Fe11TiYC (Imm2) by r²SCAN + SOC -> magnetic anisotropy constant K 0.52 MJ/m³, anisotropy energy E_ani 0.053 meV per magnetic atom, magnetocrystalline anisotropy field μ₀H_A 0.80 T, hardness parameter κ 0.49, upper limit of the energy product 534 kJ/m³, spin magnetisation 1.64 T
MnCs3Cl5 (I4/mcm) by r²SCAN + SOC -> magnetic anisotropy constant K 0.0055 MJ/m³, anisotropy energy E_ani 0.010 meV per magnetic atom
SnMnAu2 (P4/mmm) by r²SCAN + SOC -> magnetic anisotropy constant K -2.36 MJ/m³, anisotropy energy E_ani -1.1 meV per magnetic atom, spin magnetisation 0.67 T
CrI2Cl (C2/m) by r²SCAN + SOC -> magnetic anisotropy constant K 0.40 MJ/m³, anisotropy energy E_ani 0.32 meV per magnetic atom, magnetocrystalline anisotropy field μ₀H_A 3.6 T, hardness parameter κ 2.56, upper limit of the energy product 15 kJ/m³, spin magnetisation 0.28 T